Task: estimate the PBE result for LiMgAuSn in F$\bar{4}$3m, #216.
Answer: unit-cell volume (Z = 4) 301.1 Å³